First-principles data

We ran optB86b-vdW on AlCl2F (Immm, no. 71) and found that its theoretical electronic band gap of an unsupported layer is 5.32 eV. We ran vdW-DF3-opt2 on K2O (R-3m, no. 166) and found that its theoretical electronic band gap of an unsupported layer is 0.58 eV. When SrIF (P4/nmm, no. 129) is calculated with rev-vdW-DF2, the theoretical electronic band gap of an unsupported layer is 4.47 eV. When Be2BH4F3 (P2_1/c, no. 14) is calculated with r²SCAN+rVV10, the theoretical electronic band gap of an unsupported layer is 7.04 eV. When Y2GeI2 (R-3m, no. 166) is calculated with r²SCAN+D4, the theoretical electronic band gap of an unsupported layer is 0.46 eV. When beta-HfNBr is calculated with r²SCAN+rVV10, the theoretical electronic band gap of an unsupported layer is 2.33 eV. When Si4HBr (P2/m, no. 10) is calculated with optB86b-vdW, the theoretical electronic band gap of an unsupported layer is 1.26 eV.